BiSbS₃ (R3m) by PBE+D3 => cell volume (hexagonal axes, Z = 3) 378.5 Å³
hcp Y (P6₃/mmc) by r2SCAN => unit-cell volume 66.80 Å³, number of atoms in the cell 2, volume per atom 33.40 Å³
Ca₂La₃Pb₃ (P6₃/mcm) by r2SCAN => volume of the unit cell 549.6 Å³, number of formula units Z 2
GdTiSbO₆ (P312) by r2SCAN => unit cell volume 115.0 Å³, number of atoms in the cell 9